Simulation summary

| Compound | Symmetry | Functional | Photon energy hν at the 1 per micron onset of direct absorption [eV] | Calculated excess of the optical onset over the energy gap [eV] | Photon energy hν at the 10 per micron onset of direct absorption [eV] | Direct contribution to the absorption coefficient at 589 nm [per μm] | Photovoltaic efficiency limit of a 0.5 μm film from direct optical transitions [%] |
|---|---|---|---|---|---|---|---|
| Ca2Mn2O7 | P-1 | r²SCAN+U shifted to the HSE06 gap | 3.14 | 0.05 | 3.49 | 0.00 | 2.7 |
| C26H34Cl2N6O4 | P-1 | r²SCAN+rVV10 shifted to the HSE06 gap | 4.01 | 0.00 | 4.04 | 0.00 | 0.0 |
| As2HO6P | P2_1/c | r²SCAN+rVV10 shifted to the HSE06 gap | 5.72 | 0.28 | 5.85 | 0.00 | 0.0 |
| Pb(SCN)Cl | Pnma | r²SCAN shifted to the HSE06 gap + spin-orbit coupling | 3.46 | 0.05 | 3.72 | 0.00 | 1.4 |
| HfSn(BO3)2 | R-3 | r²SCAN shifted to the HSE06 gap | 4.92 | 0.06 | 4.96 | 0.00 | 0.0 |
| C6H4F8N2P4 | P-1 | r²SCAN+rVV10 shifted to the HSE06 gap | 5.20 | 0.05 | 5.25 | 0.00 | 0.0 |
| TlFeSbF6 | P1 | r²SCAN+U shifted to the HSE06 gap | 5.10 | 1.38 | 5.55 | 0.00 | 0.1 |
| BiCl6CsK2 | C2/c | r²SCAN shifted to the HSE06 gap + spin-orbit coupling | 3.72 | 0.02 | 3.83 | 0.00 | 0.5 |